{"formula": "Sb2B3N3TeI", "sg": "P321", "xc": "r2SCAN+rVV10", "net magnetic moment [μB/atom]": 0.00}
{"formula": "Y6CoZn", "sg": "I4/mmm", "xc": "r2SCAN", "net magnetic moment [μB/atom]": 0.00}
{"formula": "HfTi3Mn4", "sg": "P4/mmm", "xc": "r2SCAN", "net magnetic moment [μB/atom]": 0.81}
{"formula": "Ge3Te2Se", "sg": "P3m1", "xc": "r2SCAN+rVV10", "net magnetic moment [μB/atom]": 0.00}
{"formula": "babingtonite (Ca2Fe2Si5O14(OH))", "xc": "r2SCAN+U", "net magnetic moment [μB/atom]": 0.00}
{"formula": "Mn2Fe", "sg": "C2/c", "xc": "r2SCAN", "net magnetic moment [μB/atom]": 0.00}
{"formula": "Nb2Ni3Si", "sg": "P63/mmc", "xc": "r2SCAN", "net magnetic moment [μB/atom]": 0.51}
{"formula": "Na2OsRuF12", "sg": "C2", "xc": "mBEEF", "net magnetic moment [μB/atom]": 0.38}
{"formula": "CuCd2InSe4", "sg": "I-42m", "xc": "r2SCAN+rVV10", "net magnetic moment [μB/atom]": 0.00}
{"formula": "YMn2Si", "sg": "R3m", "xc": "r2SCAN", "net magnetic moment [μB/atom]": 0.00}
{"formula": "PuSbTe", "sg": "P4/nmm", "xc": "r2SCAN+rVV10", "net magnetic moment [μB/atom]": 0.00}
{"formula": "CdSn23O36", "sg": "P1", "xc": "rev-vdW-DF2", "net magnetic moment [μB/atom]": 0.00}
{"formula": "ScMn2Co4Ga", "sg": "P4/mmm", "xc": "revTPSS", "remark": "the magnetic order is undecided", "net magnetic moment [μB/atom]": 1.05}
{"formula": "P4O7", "sg": "P21/c", "xc": "r2SCAN+rVV10", "net magnetic moment [μB/atom]": 0.00}
{"formula": "SrCu2Si2", "sg": "I4/mmm", "xc": "r2SCAN", "net magnetic moment [μB/atom]": 0.00}
{"formula": "HfTiInAl", "sg": "P4mm", "xc": "r2SCAN", "net magnetic moment [μB/atom]": 0.10}